amorphous As34Ge29S37 was studied in r²SCAN+rVV10 (remark: a learned potential made the glass), where its vibrational entropy at room temperature equals 4.03 k_B per atom and its zero point energy E_ZP equals 35.8 meV/atom.
Within r²SCAN+rVV10, amorphous BNH (atomic ratio B:N:H = 55:23:22, density 2.413 g/cm³) (remark: a learned potential made the glass) is found to have a vibrational entropy at room temperature of 0.649 k_B per atom and a zero point energy E_ZP of 174 meV/atom.
amorphous Sn0.64Zn0.25Ge0.11O1.75 was studied in r²SCAN+rVV10 (remark: a learned potential made the glass), where its vibrational entropy at room temperature equals 2.42 k_B per atom and its zero point energy E_ZP equals 68.1 meV/atom.
Within r2SCAN, amorphous Zr-N-Ir (40 at.% N and 10 at.% Ir, balance Zr) (remark: a learned potential made the glass) is found to have a vibrational entropy at room temperature of 3.05 k_B per atom and a zero point energy E_ZP of 52.4 meV/atom.
amorphous Zr0.36Ti0.27Hf0.22Y0.15O1.93 was studied in r²SCAN+rVV10 (remark: a learned potential made the glass), where its vibrational entropy at room temperature equals 2.29 k_B per atom and its zero point energy E_ZP equals 68.9 meV/atom.
a-Si$_{0.14}$C$_{0.65}$H$_{0.21}$ (1.864 g/cm3) was studied in r²SCAN+rVV10 (remark: a learned potential made the glass), where its vibrational entropy at room temperature equals 0.959 k_B per atom and its zero point energy E_ZP equals 172 meV/atom.
amorphous Ni-Y (50 at.% Y, balance Ni) was studied in r2SCAN (remark: a learned potential made the glass), where its vibrational entropy at room temperature equals 4.81 k_B per atom and its zero point energy E_ZP equals 23.9 meV/atom.
Within r²SCAN+rVV10, amorphous Se0.48As0.39Te0.13 (remark: a learned potential made the glass) is found to have a vibrational entropy at room temperature of 5.21 k_B per atom and a zero point energy E_ZP of 24.7 meV/atom.
amorphous Te0.53Ge0.32Sb0.15 was studied in r²SCAN+rVV10 (remark: a learned potential made the glass), where its vibrational entropy at room temperature equals 5.70 k_B per atom and its zero point energy E_ZP equals 19.4 meV/atom.
amorphous silicon aluminum oxynitride (Si0.6Al0.4O1.518N0.188) was studied in r²SCAN+rVV10 (remark: a learned potential made the glass), where its vibrational entropy at room temperature equals 1.62 k_B per atom and its zero point energy E_ZP equals 100 meV/atom.
Within r²SCAN+rVV10, amorphous Ta0.6Ba0.4O1.9 (remark: a learned potential made the glass) is found to have a vibrational entropy at room temperature of 2.93 k_B per atom and a zero point energy E_ZP of 63.2 meV/atom.
Within r²SCAN+rVV10, amorphous silicon boron oxynitride (Si0.8B0.2O0.95N0.633) (remark: a learned potential made the glass) is found to have a vibrational entropy at room temperature of 1.38 k_B per atom and a zero point energy E_ZP of 113 meV/atom.
Within r²SCAN+rVV10, amorphous B0.42Zn0.4Si0.18O1.39 (remark: a learned potential made the glass) is found to have a vibrational entropy at room temperature of 1.96 k_B per atom and a zero point energy E_ZP of 100 meV/atom.
amorphous Te0.53Ge0.25Ga0.22 was studied in r²SCAN+rVV10 (remark: a learned potential made the glass), where its vibrational entropy at room temperature equals 5.27 k_B per atom and its zero point energy E_ZP equals 22.5 meV/atom.
amorphous SiNH (atomic ratio Si:N:H = 34:28:38, density 1.779 g/cm³) was studied in r²SCAN+rVV10 (remark: a learned potential made the glass), where its vibrational entropy at room temperature equals 1.26 k_B per atom and its zero point energy E_ZP equals 148 meV/atom.
amorphous silicon boron oxynitride (Si0.69B0.31O0.828N0.678) was studied in r²SCAN+rVV10 (remark: a learned potential made the glass), where its vibrational entropy at room temperature equals 1.37 k_B per atom and its zero point energy E_ZP equals 116 meV/atom.
amorphous Se0.63Te0.32Ge0.05 was studied in r²SCAN+rVV10 (remark: a learned potential made the glass), where its vibrational entropy at room temperature equals 5.58 k_B per atom and its zero point energy E_ZP equals 21.8 meV/atom.
Within r²SCAN+rVV10, amorphous Hf0.78Sc0.22Ox (remark: a learned potential made the glass) is found to have a vibrational entropy at room temperature of 2.38 k_B per atom and a zero point energy E_ZP of 67.9 meV/atom.
Within r²SCAN+rVV10, a-In$_2$O$_3$-ZnO-Ga$_2$O$_3$-Al$_2$O$_3$ (molar ratio 21.9:43.8:20.3:14.1) (remark: a learned potential made the glass) is found to have a vibrational entropy at room temperature of 2.44 k_B per atom and a zero point energy E_ZP of 68.1 meV/atom.
amorphous Ta63Si24La13 oxide was studied in r²SCAN+rVV10 (remark: a learned potential made the glass), where its vibrational entropy at room temperature equals 2.36 k_B per atom and its zero point energy E_ZP equals 77.0 meV/atom.
Within r²SCAN+rVV10, amorphous aluminum lanthanum barium oxynitride (Al0.71La0.15Ba0.14O0.838N0.394) (remark: a learned potential made the glass) is found to have a vibrational entropy at room temperature of 2.12 k_B per atom and a zero point energy E_ZP of 79.0 meV/atom.
Within r2SCAN, amorphous W-Ir (40 at.% Ir, balance W) (remark: a learned potential made the glass) is found to have a vibrational entropy at room temperature of 4.68 k_B per atom and a zero point energy E_ZP of 24.8 meV/atom.
Within r²SCAN+rVV10, amorphous La73Hf27 oxide (remark: a learned potential made the glass) is found to have a vibrational entropy at room temperature of 3.04 k_B per atom and a zero point energy E_ZP of 52.9 meV/atom.
amorphous Sn0.63Ga0.32Zn0.05O1.79 was studied in r²SCAN+rVV10 (remark: a learned potential made the glass), where its vibrational entropy at room temperature equals 2.32 k_B per atom and its zero point energy E_ZP equals 69.3 meV/atom.